With PET-OMAD-S (machine-learned potential), we obtain for Zn₂SSe [P3m1] a S(298.15 K) of 131.88 J/(mol K).
In the lab, NaHg2 (P6/mmm) shows a standard entropy of 42 cal/(mol K) (298 K). Calculations on NaHg2 [P6/mmm] with PBEsol yield a S(298.15 K) of 158.76 J/(mol K).
With PET-OMAD-S (machine-learned potential), we obtain for NiAs-type TiAs [P63/mmc] a S(298.15 K) of 57.58 J/(mol K).
When LiNO3 (R-3c) is measured, the standard entropy is 90 J/(mol K) (298 K). With PET-OMAD-S (machine-learned potential), we obtain for LiNO₃ (lithium nitrate) [R-3c] a S(298.15 K) of 82.20 J/(mol K).
As measured, TlCl (Pm-3m) has a standard entropy of 26.59 cal/(mol K) (298 K). With PBEsol, we obtain for rocksalt thallium(I) chloride (TlCl) a S(298.15 K) of 111.88 J/(mol K).
In experiments on NbB2 (P6/mmm) at ambient pressure, the standard entropy is 37.7 J/(mol K) (298 K). Calculations on hexagonal niobium diboride (NbB2) (at 2 GPa) with PET-OMAD-S (machine-learned potential) yield a S(298.15 K) of 40.26 J/(mol K).
With PBEsol, we obtain for NaZnAs [P4/nmm] a S(298.15 K) of 111.15 J/(mol K).
Calculations on AlBAs₂ [P-4m2] with PET-OMAD-S (machine-learned potential) yield a S(298.15 K) of 92.92 J/(mol K).
Calculations on PtPb [P6₃/mmc] with PET-OMAD-S (machine-learned potential) yield a S(298.15 K) of 99.48 J/(mol K).
When CdSe (α, P63mc) is measured, the standard entropy is 86.5 J/(mol K) (298 K). Calculations on CdSe (cadmium selenide) [P6₃/mmc] with PBEsol yield a S(298.15 K) of 92.52 J/(mol K).
Experiment gives ZrB2 (P6/mmm) at ambient pressure a standard entropy of 35.9 J/(mol K) (298 K). Calculations on AlB2-type zirconium diboride (ZrB2) [P6/mmm] (at 7.5 GPa) with PBEsol yield a S(298.15 K) of 33.54 J/(mol K).
In experiments on Ru (close-packed hexagonal, P63/mmc) at ambient pressure, the standard entropy is 6.82 cal/(mol K). With LDA, we obtain for hcp ruthenium (Ru) [P6₃/mmc] (at 4.5 GPa) a S(298.15 K) of 26.65 J/(mol K).